Calculated properties

formula  space group  system  functional  remark  result
RbInVCl6 (rubidium indium vanadium chloride)  P-31c  -  r2SCAN+U+rVV10  -  minimum V–Cl interatomic distance 2.49 Å; minimum In–Cl interatomic distance 2.53 Å; minimum Rb–Cl interatomic distance 3.23 Å
Ga8BiAs7 (gallium bismuth arsenide)  F-43m  -  DFT-r2SCAN  -  specific heat (300 K) 0.291 J g⁻¹ K⁻¹
CaAg2GeSe4  I222  -  r2SCAN+SOC  The undoped crystal's own electrons and holes change the coefficient by 10 μV/K or more up to 10¹⁸ per cm³ at 300 K, up to 10¹⁹ at 600 K and up to 10¹⁹ at 900 K, and the second set's often at heavier doping and lower temperature too. Those values hang on the gap, and on giving electrons and holes the same relaxation time. r2SCAN usually makes a gap too narrow. HSE06 gives these bands a gap of 0.63 eV  intrinsic S at 300 K -16 uV/K; intrinsic S at 600 K -7 uV/K; intrinsic S at 900 K -1 uV/K
Ti-Ag-Al compound TiAg6Al  Pmm2  -  DFT-PBEsol  -  R(589 nm) 65.82 %; imaginary part of the refractive index at 589 nm 4.583; imaginary part of the refractive index at 193 nm 1.719
Mo3Ru2N (molybdenum ruthenium nitride)  P4132  -  DFT-r2SCAN  -  elastic stiffness constant C11 459 GPa; elastic stiffness constant C12 247 GPa; elastic stiffness constant C44 122 GPa
Sn2MnSe3S3  Cm  -  PBEsol+DMFT  -  largest long-lived d-shell local moment in the paramagnetic state 3.455 μB; maximum instantaneous local moment of a d shell 3.658 μB
Na-Au-Tl compound Na4AuTl  Fmmm  -  DFT-r2SCAN  -  ε2^inter(3 eV) 3.1; ε2^inter(5 eV) 1.8
MgSeO3·6H2O  R3  -  r2SCAN+rVV10  -  elastic stiffness constant C15 -2.4 GPa
NaCrHfS4  P2/m  -  DFT-r2SCAN  -  avg. Bader charge (Na) 0.87 e; avg. Bader charge (Cr) 1.41 e; avg. Bader charge (Hf) 2.27 e; avg. Bader charge (S) -1.14 e
lonsdaleite elemental silicon  -  -  DFT-r2SCAN  -  fixed-lattice dE_VBM/dT at 300 K 0.09 meV/K; zero-point renormalization of the valence band maximum at fixed lattice parameters 26 meV; valence band edge shift at 300 K (fixed lattice) 41 meV
fergusonite LuNbO4  C2/c  Mn substituting for Lu, 1 in 4  r2SCAN+rVV10  -  substitution energy 6.42 eV
Cs3SmHo2S6 (cesium samarium holmium sulfide)  C2/m  -  r2SCAN+rVV10  -  volume per atom 28.8 Å3/atom
bixbyite In2O3  Ia-3  Zr on In's site next to a vacancy of In  DFT-HSE06  Zr_In–v_In(+2) can rearrange into a lower defect; the host may rearrange around Zr_In–v_In(+2)  defect magnetic moment μ in the q = +2 state 2 μB
YIrAs (yttrium iridium arsenide)  P-62m  -  DFT-r2SCAN  -  ε2^inter(3 eV) 15; ε2^inter(5 eV) 11
LiGa4VO8  C2/m  -  r2SCAN+U  -  V NQCC (absolute value) 7.96 MHz; highest NQR transition frequency for V 1.62 MHz
monolayer PtS2 on Au(111)  -  -  r2SCAN+rVV10  -  unrelaxed separation energy per unit area 0.751 J/m2; vertical separation dz at the interface 2.55 Å; contact work function 5.19 eV; shift of the vacuum level caused by the 2D overlayer -0.122 eV